Simulation summary

[r2SCAN meta-GGA] Mg2ScTa3N6 [C2/m]: unit cell volume = 252.5 Å³, number of atoms in the cell = 24
[DFT (PBE)] Li2HOI [Pnma]: unit cell volume (Z = 4) = 392.9 Å³
[vdW-DF] Hf₄TiN₅ [I4/mmm]: unit cell volume = 234.9 Å³, number of formula units Z = 2
[vdW-DF3-opt1] YPbGe [Pm]: unit cell volume (Z = 2) = 144.7 Å³
[r2SCAN meta-GGA] L12 MnPd₃: unit cell volume (Z = 1) = 59.52 Å³, volume per atom = 14.88 Å³
[r²SCAN+rVV10] BaS₂F₁₀ [C2/c]: unit cell volume = 740.5 Å³, number of atoms in the cell = 52
[PET-OMat-S (machine-learned potential)] W₃Al [P4/mmm]: unit cell volume = 63.31 Å³, number of atoms in the cell = 4
[r2SCAN meta-GGA] Zr₆CO₅ [P4/mmm]: unit cell volume (12 atoms) = 156.0 Å³